First-principles data

Task: estimate the r2SCAN result for Y2Hf3 (space group Cmcm).
Answer: unit cell volume 539.0 Å³ and number of formula units Z 4